First-principles data

With r2SCAN, we obtain for RbEuV2O7 (space group R3) a unit cell volume (hexagonal axes) of 620.1 Å³ and a number of formula units Z of 3.

Calculations on Ca2NiPtP2 (space group Pmc21) with r2SCAN yield a volume of the conventional unit cell of 226.1 Å³, a number of formula units Z of 2 and a volume per atom of 18.84 Å³.

Calculations on Th3CoBe2Al3 (space group P-62m) with r2SCAN yield a volume of the conventional unit cell (Z = 1) of 176.1 Å³.

With r2SCAN+rVV10, we obtain for Rb2PtAs2S6 (space group P-3) a unit cell volume of 272.1 Å³ and a number of atoms in the cell of 11.

Calculations on TaNbO5 (space group Cmmm) with r2SCAN yield a unit-cell volume of 526.7 Å³ and a number of formula units Z of 4.

With r2SCAN, we obtain for Pb2SnZrO6 (space group Fm-3m) a cell volume V of 557.7 Å³ and a number of atoms in the cell of 40.

Calculations on LiZrRhSn (space group F-43m) with PBEsol yield a unit cell volume (16 atoms) of 262.0 Å³.

Calculations on ordered Cs0.5K0.5ZnP (space group P-3m1) with PET-OMat-S (machine-learned potential) yield a cell volume V (6 atoms) of 162.4 Å³ and a volume per atom of 27.06 Å³.